Simulation summary

RhGaLi4O6 (space group No. 5); r2SCAN; volume of the conventional unit cell 210.7 Å³; number of atoms in the cell 24
Rh3Ir (space group No. 221); PET-OMat-S (machine-learned potential); volume of the conventional unit cell 56.57 Å³; number of formula units Z 1; volume per atom 14.14 Å³
InNiCoMn (space group No. 216); PBEsol; volume of the conventional unit cell 209.5 Å³; number of atoms in the cell 16; volume per atom 13.09 Å³
Cu3Zn2Ge (space group No. 166); LDA; volume of the conventional unit cell (hexagonal axes) 232.0 Å³; number of formula units Z 3
tetragonal PbTiO3 (space group P4mm); r2SCAN+rVV10; volume of the conventional unit cell (5 atoms) 63.20 Å³; volume per atom 12.64 Å³
AlGa2ScO6 (space group No. 146); MACE-MPA-0 (machine-learned potential); volume of the conventional unit cell (hexagonal axes) 303.5 Å³; number of atoms in the cell 30
Au2BaO4 (space group No. 65); HSE06; volume of the conventional unit cell (Z = 2) 249.1 Å³; volume per atom 17.79 Å³
CdMgSe2 (space group No. 8); r2SCAN; volume of the conventional unit cell 660.3 Å³; number of formula units Z 6